Calculated properties

Zn2Si2SbAs3 [C2] (temperature: 600, bands: hse06, carriers: holes, doping: 19) was studied in AMSET without the carriers' screening of phonons (r2SCAN's bands fitted to HSE06's, without spin-orbit coupling), where its fraction of hole scattering due to polar phonons in the pure crystal at 600 K equals 83 %, its polar optical phonon scattering rate of holes in the pure crystal at 600 K equals 24.5 per ps, its AMSET electrical conductivity at 600 K for a hole concentration of 10¹⁹ cm⁻³ equals 141 S/cm and its thermoelectric power from AMSET for 10¹⁹ holes/cm³ at 600 K equals 399 μV/K.

Within AMSET without the carriers' screening of phonons (r2SCAN's bands fitted to HSE06's, with spin-orbit coupling), Zn2SnGeP4 [I-4] is found to have a fraction of hole scattering due to polar phonons in the pure crystal at 600 K of 85 %, an AMSET peak σS² along the most favorable axis divided by σS² along the least favorable axis at equal p-type doping and 600 K of 1.0, a maximum p-type power factor along the best axis at 600 K from AMSET of 57.0 μW/(cm K²), an AMSET electrical conductivity at 600 K for a hole concentration of 10¹⁹ cm⁻³ of 90 S/cm and a hole mobility at p = 10¹⁹ cm⁻³ and 600 K (AMSET) of 56 cm2/V·s.

Within AMSET without the carriers' screening of phonons (r2SCAN's bands fitted to HSE06's, with spin-orbit coupling), CuZn2GaTe4 [I-42m] is found to have a fraction of hole scattering due to polar phonons in the pure crystal at 600 K of 92 %, an AMSET peak σS² along the most favorable axis divided by σS² along the least favorable axis at equal p-type doping and 600 K of 1.0, a maximum p-type power factor along the best axis at 600 K from AMSET of 20.5 μW/(cm K²), an AMSET electrical conductivity at 600 K for a hole concentration of 10¹⁹ cm⁻³ of 78 S/cm and a hole mobility at p = 10¹⁹ cm⁻³ and 600 K (AMSET) of 48 cm2/V·s.

Within AMSET without the carriers' screening of phonons (r2SCAN's bands fitted to HSE06's, with spin-orbit coupling), Sr8P5I [I-4] is found to have a fraction of hole scattering due to polar phonons in the pure crystal at 600 K of 99 %, an AMSET peak σS² along the most favorable axis divided by σS² along the least favorable axis at equal p-type doping and 600 K of 1.0, a maximum p-type power factor along the best axis at 600 K from AMSET of 4.11 μW/(cm K²), an AMSET electrical conductivity at 600 K for a hole concentration of 10¹⁹ cm⁻³ of 9 S/cm and a hole mobility at p = 10¹⁹ cm⁻³ and 600 K (AMSET) of 6 cm2/V·s.

CdIn2SiAs4 [I-42m] was studied in AMSET without the carriers' screening of phonons (r2SCAN's bands fitted to HSE06's, with spin-orbit coupling), where its fraction of hole scattering due to polar phonons in the pure crystal at 600 K equals 90 %, its AMSET peak σS² along the most favorable axis divided by σS² along the least favorable axis at equal p-type doping and 600 K equals 1.2, its maximum p-type power factor along the best axis at 600 K from AMSET equals 33.4 μW/(cm K²), its AMSET electrical conductivity at 600 K for a hole concentration of 10¹⁹ cm⁻³ equals 72 S/cm and its hole mobility at p = 10¹⁹ cm⁻³ and 600 K (AMSET) equals 45 cm2/V·s.